Calculated properties

Compound & Symmetry & Theory & Remark & Net moment [μB/formula unit] \\
\hline
orthorhombic Fe$_2$C & Pbcm, orthorhombic & DFT-PBEsol & another spin order may be lower & 2.69 \\